Calculated properties

Within r2SCAN meta-GGA, thiogallate-type cadmium thioaluminate is found to have a fraction of the positive contribution to thermal expansion canceled by modes with negative Grüneisen parameters at room temperature (r2SCAN) of 3 % and an αV/3 at room temperature (r2SCAN, full QHA) of 6.7 10⁻⁶/K.

Within r2SCAN meta-GGA, Mg2GeO4 (magnesium orthogermanate) in I-42d, tetragonal is found to have a fraction of the positive contribution to thermal expansion canceled by modes with negative Grüneisen parameters at room temperature (r2SCAN) of 66 % and an αV/3 at room temperature (r2SCAN, full QHA) of 1.3 10⁻⁶/K.